Simulation summary

Task: estimate the PET-MAD-S 1.6 (machine-learned potential) result for TaNbAsP in Cm (1 + 1 superlattice).
Answer: volume per atom 16.7 Å³ per atom

Q: What does r²SCAN+rVV10 give for Cs4IrH6 in R-3c?
A: The unscreened free-carrier plasma energy ħω_p is 2.05 eV, the lowest-energy plasmon is 1.39 eV, the width of the transparency window above the plasmon is 1.95 eV, the solar absorptance of an opaque sample is 80 %, the luminous transmittance of a 10 nm thick film is 96 % and the width of the hyperbolic region is 0.01 eV.

Task: estimate the BEEF-vdW result for Zr2SiAsTe2 in P-4m2 (+2.25% biaxial strain in the (001) plane).
Answer: density of states within about 0.2 eV of the Fermi energy 0.250 states/eV per atom, E_strained − E_unstrained 11.57 meV per atom and average in-plane stress (tensile positive) 3.367 GPa

Q: What does HSE06 + spin-orbit coupling give for negative charge carriers (e⁻) in Ag2Al2TeSe3 in C2?
A: The maximum PF/τ at 300 K is 1.6 ×10¹⁰ W/(m K² s), the maximum PF/τ at 600 K is 4.5 ×10¹⁰ W/(m K² s) and the maximum PF/τ at 900 K is 7.9 ×10¹⁰ W/(m K² s).

Q: What does r²SCAN+rVV10 give for amorphous Si27Te73 (remark: a learned potential made the glass)?
A: The dens. is 4.573 g/cm^3, the Young's modulus (Y) is 15.641 GPa, the ⟨CN⟩ is 2.577, the average bond length d_avg is 2.579 Å and the formation energy per atom is 0.032 eV atom⁻¹.

Task: estimate the DFT (r2SCAN) result for LiVO2(TeO3) in P212121.
Answer: maximum squared thickness-shear coupling factor 7.4 %, largest effective e31 of a substrate-clamped film 0.77 C/m² and max. energy harvesting FoM 3.2 GPa

Q: What does DFT (r2SCAN) give for RuPd3Al4 in P4/mmm?
A: The ruthenium electric field gradient (Vzz) is 5.23 ×10²¹ V/m², the Ru quadrupolar asymmetry parameter ηQ is 0.00, the magnitude of the Ru quadrupole coupling constant is 58.2 MHz and the highest pure quadrupole resonance frequency of ruthenium is 17.5 MHz.

Task: estimate the SevenNet-0 (machine-learned potential) result for Sc2BiO2 in I4/mmm.
Answer: elastic tensor component C44 12.47 GPa, isotropic Poisson ratio (VRH) 0.347, longitudinal sound speed in the polycrystalline material 3.918 km s⁻¹, transverse acoustic velocity vT in polycrystalline form 1.897 km s⁻¹ and Debye temperature derived from elastic moduli 242.4 K

Task: estimate the r²SCAN+rVV10 shifted to the HSE06 gap result for stannite-type Cu2HgSiTe4.
Answer: calculated absorption onset relative to the band gap 0.08 eV, photon energy hν at the 10 per micron onset of direct absorption 1.80 eV, direct absorption coefficient at 589 nm 23 per μm and limiting efficiency of a 0.5-micrometre-thick solar cell based on the direct absorption spectrum 26.1 %

Task: estimate the optPBE-vdW result for Zr4V3CrGe4 in C2/m (at 10 GPa).
Answer: volume per atom 16.0 Å³ per atom

Q: What does DFT (r2SCAN) give for Ba2MgPt3Ga4 in P-4m2?
A: The barium electric field gradient (Vzz) is 3.31 ×10²¹ V/m², the Ba quadrupolar asymmetry parameter ηQ is 0.22, the magnitude of the Ba quadrupole coupling constant is 18.9 MHz, the highest pure quadrupole resonance frequency of barium is 9.53 MHz, the magnesium electric field gradient (Vzz) is 0.16 ×10²¹ V/m² and the Mg quadrupolar asymmetry parameter ηQ is 0.00.

Q: What does DFT (r2SCAN) give for EuRu2Ge2 in I4/mmm?
A: The ρλ product along the least favorable axis is 20.1 ×10⁻¹⁶ Ω m² and the transport spin polarization is -6 %.

Task: estimate the r²SCAN+rVV10 shifted to the HSE06 gap result for C13H10CuN2O4 in P21.
Answer: long-wavelength refractive index 1.71, ε_inf 2.93, real refractive index (589 nm) 1.74, long-wavelength refractive-index anisotropy 0.242, birefringence (λ = 589 nm) 0.255 and Abbe number 37

Q: What does DFT (r2SCAN) give for Tb2Pt7In16 in Cmmm?
A: The E_form is -0.66 eV atom⁻¹.

Q: What does DFT (r2SCAN) give for the (210) facet of MnNiSn in F-43m?
A: The work function Φ is 4.35 eV.

Q: What does hybrid DFT (HSE06) give for the vacancy–Sr complex (VO–SrHf) in polar orthorhombic HfO2 in Pca21 (remark: shallow levels aren't counted)?
A: The minimum stable charge is -4 e.